According to DFT-r2SCAN, Li5Ru2Al4 (R-3m) has a conventional cell volume (hexagonal axes, 33 atoms) of 476.2 Å³ and a volume per atom of 14.43 Å³. According to DFT-r2SCAN, AuGa5 (P-62m) has a unit-cell volume of 107.6 Å³ and a number of formula units Z of 1. At the DFT-PBEsol level, Mg₂YLu₃ (C2) shows a unit-cell volume of 320.8 Å³ and a number of atoms in the cell of 12. At the r²SCAN+U+rVV10 level, RbVWBr6 (P21/m) shows a cell volume (Z = 2) of 564.3 Å³. At the DFT-PBE level, HfZrFe₂Si₂ (P-62m) shows a volume of the unit cell of 266.1 Å³ and a number of formula units Z of 3. At the DFT (LDA) level, MgCdHgTe3 (P3m1) shows a unit cell volume of 199.5 Å³ and a number of formula units Z of 1. According to r²SCAN+SOC, YbPdAg₄ (F-43m) has a volume of the conventional unit cell (Z = 4) of 454.0 Å³. At the DFT-r2SCAN level, SmBiO₄ (P2₁/c) shows a unit-cell volume of 165.7 Å³, a number of formula units Z of 2 and a volume per atom of 13.81 Å³. According to DFT-HSE06, FrKBrCl (P2/m) has a conventional cell volume of 332.9 Å³ and a number of atoms in the cell of 8. According to DFT-PBE, GeSe₂O₆ (P2₁/c) has a unit cell volume (Z = 2) of 251.3 Å³. At the DFT-PBEsol level, TiRhCoCu (F-43m) shows a volume of the unit cell of 200.1 Å³ and a number of atoms in the cell of 16. At the OFR2 level, Y₆NiSi₂ (P-62m) shows a volume of the unit cell (9 atoms) of 217.2 Å³. According to DFT-PBE, CsAuCl₂F (I4/mmm) has a unit-cell volume (Z = 4) of 580.8 Å³. According to rVV10, HfZrTa₂Si₂ (I4mm) has a unit cell volume (12 atoms) of 220.5 Å³ and a volume per atom of 18.37 Å³. According to DFT-r2SCAN, CdZnSSe (P-4m2) has a unit-cell volume (8 atoms) of 191.5 Å³. According to DFT-PBE, KH (Fm-3m) has a volume of the conventional unit cell (8 atoms) of 184.7 Å³. According to PET-OMat-S (machine-learned potential), LaCuC₂ (Amm2) has a volume of the conventional unit cell of 115.7 Å³, a number of formula units Z of 2 and a volume per atom of 14.46 Å³. At the DFT-r2SCAN level, Si₃C (P-4m2) shows a volume of the conventional unit cell (Z = 1) of 58.80 Å³ and a volume per atom of 14.70 Å³. According to DFT-r2SCAN, NaSr₅Ir₄O₁₈ (P1) has a unit-cell volume of 404.6 Å³ and a number of formula units Z of 1. At the DFT-PBEsol level, PbCl₂ (P2₁/m) shows a unit cell volume (6 atoms) of 173.0 Å³. According to SevenNet-l3i5 (machine-learned potential), W2MoSi6 (C222) has a unit cell volume (18 atoms) of 245.0 Å³ and a volume per atom of 13.61 Å³. At the GFN1-xTB (tight binding) level, β-Si₃N₄ shows a volume of the unit cell (Z = 2) of 158.6 Å³. At the DFT-r2SCAN level, CdPbBr₆ (R-3) shows a unit-cell volume (hexagonal axes, 24 atoms) of 752.5 Å³. According to DFT-PBE, La₂Cr₇Ni (I4₁md) has a volume of the conventional unit cell of 661.6 Å³, a number of formula units Z of 4 and a volume per atom of 16.54 Å³.